## a-O45.45Si36.36N18.18, V_O, site-averaged
HSE06 results
remark: this method missed its lab check in oxides; a learned potential made the glass; HSE06 spreads holes too much in silica; only 2 of 6 sites gave a value
vertical charge transition level above the VBM, charge 0 to +1: -0.31 eV
E_CBM − ε_vert(0→+1): 5.52 eV